| Formula | Space group | System | Method | Result |
|---|---|---|---|---|
| tetragonal ordered Rb0.5K0.5SnSb | P4mm, #99 | - | vdW-DF-cx | D(E) averaged from about 0.2 eV below to about 0.2 eV above EF 0.433 states/eV per atom |
| tetragonal Pd2CuSn | I4/mmm, #139 | -3% (010) biaxial strain | TM | D(E) averaged from about 0.2 eV below to about 0.2 eV above EF 0.347 states/eV per atom; average Fermi velocity 8.791 10⁵ m/s; average in-plane stress (tensile positive) -4.679 GPa |
| tetragonal Pt2Au | I4/mmm, #139 | - | optB88-vdW | D(E) averaged from about 0.2 eV below to about 0.2 eV above EF 1.339 states/eV per atom; average Fermi velocity 3.371 10⁵ m/s |
| Mg2PdNi | P4/mmm | - | GGA-PBEsol | D(E) averaged from about 0.2 eV below to about 0.2 eV above EF 0.348 states/eV per atom |
| orthorhombic Ca2SiAl | Cmcm, #63 | - | DFT-LDA | D(E) averaged from about 0.2 eV below to about 0.2 eV above EF 0.517 states/eV per atom |
| monoclinic HgInAs | C2/m, #12 | - | MGGAC | D(E) averaged from about 0.2 eV below to about 0.2 eV above EF 0.319 states/eV per atom |
| tetragonal SrPtGa2Si | I4mm, #107 | - | r2SCAN meta-GGA | D(E) averaged from about 0.2 eV below to about 0.2 eV above EF 0.372 states/eV per atom |
| tetragonal LaMgPd2Zn | I-4m2, #119 | - | r2SCAN meta-GGA | D(E) averaged from about 0.2 eV below to about 0.2 eV above EF 0.467 states/eV per atom; Drude plasma energy ħω_p averaged over directions 4.864 eV; basal-plane Drude plasma energy ħω_p 4.989 eV; c-axis Drude plasma frequency 4.606 eV; orientationally averaged ρλ figure of merit 14.02 10⁻¹⁶ Ω m²; ρ0λ within the basal plane 13.43 10⁻¹⁶ Ω m² |
| 1T-niobium(IV) selenide | P-3m1, #164 | ε_[1-100] = -1.2%, uniaxial | HSE06+D3(BJ) | D(E) averaged from about 0.2 eV below to about 0.2 eV above EF 0.487 states/eV per atom; average Fermi velocity 5.552 10⁵ m/s |
| orthorhombic Sc2AgMg | Cmcm, #63 | - | WC | D(E) averaged from about 0.2 eV below to about 0.2 eV above EF 0.962 states/eV per atom |
| monoclinic Sc2TiC2 | C2/c, #15 | - | optB88-vdW | D(E) averaged from about 0.2 eV below to about 0.2 eV above EF 0.599 states/eV per atom |
| orthorhombic CuPd2Al4 | Cmmm, #65 | - | WC | D(E) averaged from about 0.2 eV below to about 0.2 eV above EF 0.275 states/eV per atom |
| cubic LiRuIn2 | Fm-3m, #225 | - | DFT-LDA | D(E) averaged from about 0.2 eV below to about 0.2 eV above EF 0.495 states/eV per atom; average Fermi velocity 6.457 10⁵ m/s |
| (0001) hexagonal TaRh3 surface | P63/mmc, #194 | 8.8 Å thick film | r2SCAN meta-GGA | D(E) averaged from about 0.2 eV below to about 0.2 eV above EF 1.184 states/eV per atom |
| (0001) hexagonal MnPt3 surface | P63/mmc, #194 | 4.5 Å thick film | r2SCAN meta-GGA | D(E) averaged from about 0.2 eV below to about 0.2 eV above EF 0.807 states/eV per atom; largest atomic spin magnetic moment 4.231 μB |
| 1T-TiTe2 | P-3m1 | - | DFT-LDA | D(E) averaged from about 0.2 eV below to about 0.2 eV above EF 0.514 states/eV per atom; average Fermi velocity 3.981 10⁵ m/s |
| triclinic Cd2Ga2Sn3 | P-1, #2 | - | vdW-DF-C09 | D(E) averaged from about 0.2 eV below to about 0.2 eV above EF 0.385 states/eV per atom |
| tetragonal HfPdGa2 | P4/mmm, #123 | - | N12 | D(E) averaged from about 0.2 eV below to about 0.2 eV above EF 0.429 states/eV per atom; average Fermi velocity 6.540 10⁵ m/s |
| Y5NiAu4 | P4/mmm | - | r²SCAN+rVV10 | D(E) averaged from about 0.2 eV below to about 0.2 eV above EF 0.590 states/eV per atom |
| tetragonal Ir (iridium) | I4/mmm, #139 | - | r2SCAN meta-GGA | D(E) averaged from about 0.2 eV below to about 0.2 eV above EF 1.097 states/eV per atom; average Fermi velocity 7.098 10⁵ m/s |
| Hf8Cr | I4/mmm | - | DFT-LDA | D(E) averaged from about 0.2 eV below to about 0.2 eV above EF 1.489 states/eV per atom |
| orthorhombic Sc2ZrGa | Pmmm, #47 | - | HSE06 hybrid DFT | D(E) averaged from about 0.2 eV below to about 0.2 eV above EF 0.869 states/eV per atom; average Fermi velocity 2.400 10⁵ m/s |
| tetragonal MnAlSi | I4/mmm, #139 | using the MnGaSi cell parameters | optB86b-vdW | D(E) averaged from about 0.2 eV below to about 0.2 eV above EF 0.677 states/eV per atom |
| IrPt | P4/nmm | (100) surface, 8.2 Å film | r2SCAN meta-GGA | D(E) averaged from about 0.2 eV below to about 0.2 eV above EF 1.446 states/eV per atom |
| SrAuIn2Ge | I4mm | - | HSE03 | D(E) averaged from about 0.2 eV below to about 0.2 eV above EF 0.230 states/eV per atom |
| tetragonal Ta2Si (ditantalum silicide) | I4/mcm, #140 | ε_[100] = -1.2%, uniaxial | rSCAN | D(E) averaged from about 0.2 eV below to about 0.2 eV above EF 0.506 states/eV per atom; E_strain 1.826 meV/atom; uniaxial normal stress (compression negative) -2.924 GPa |
| Ca2CuO3 | Immm | +1% biaxial strain in the (100) plane | MS0 | D(E) averaged from about 0.2 eV below to about 0.2 eV above EF 0.115 states/eV per atom |
| tetragonal V2Pt3Zn | P4/mmm, #123 | ε_biax = +1.6% in the (110) plane, all other strains zero | GGA-PBEsol | D(E) averaged from about 0.2 eV below to about 0.2 eV above EF 0.612 states/eV per atom; E_strain 9.562 meV/atom; average in-plane stress (tensile positive) 7.630 GPa |
| (100) orthorhombic Ca3Zn surface | Pnma, #62 | 11.8 Å thick film | HSE06 hybrid DFT | D(E) averaged from about 0.2 eV below to about 0.2 eV above EF 0.823 states/eV per atom |
| tetragonal BaCuInSi2 | I-4m2, #119 | - | HISS | D(E) averaged from about 0.2 eV below to about 0.2 eV above EF 0.138 states/eV per atom |
| tetragonal MgCd2Sn | P4/mmm, #123 | - | GGA-PBEsol | D(E) averaged from about 0.2 eV below to about 0.2 eV above EF 0.403 states/eV per atom; modulus of rigidity (Hill average) 12.77 GPa; E_Hill 35.52 GPa; elastic stiffness constant C11 80.54 GPa; elastic stiffness constant C12 40.04 GPa; elastic stiffness constant C13 42.17 GPa |
| monoclinic MnFe4 | C2/m, #12 | +1.2% (001) biaxial strain | GGA-PBEsol | D(E) averaged from about 0.2 eV below to about 0.2 eV above EF 0.932 states/eV per atom; spin polarization near EF 42.26 %; largest atomic spin magnetic moment 2.223 μB; E_strain 4.027 meV/atom; average in-plane stress (tensile positive) 5.236 GPa |